Compound, Symmetry, Theory, Remark, Relative energy E_rel (reference: R-3m structure) [meV atom⁻¹]
SeS2, P-3m1, SCAN, doubtful: it includes the strain energy of another functional's geometry, -1.22